* calcium cobalt zirconium oxide Ca2CoZrO6 in P21/c: r²SCAN+U Cv (T = 50 K) 20 J/(mol K), Cv (T = 100 K) 73 J/(mol K), Cv (T = 200 K) 155 J/(mol K), Cv (T = 298 K) 195 J/(mol K), Cv (T = 600 K) 233 J/(mol K), Cv (T = 1000 K) 243 J/(mol K)
* Nb5Mo4Zn in P4/mmm: r²SCAN energy above the ground-state hull 35 meV/atom, cohesive energy (E_coh) 5.72 eV atom⁻¹, DOS at EF 0.53 per eV per atom, γ_band 12.5 mJ/(mol K²), crystallographic density Dx 9.16 g/cc